Simulation summary

Crystal  Symmetry  Case  Theory  Net magnetic moment [μB/atom]
NiPtAuZn  P4/mmm  1 + 1 superlattice  AM05  0.08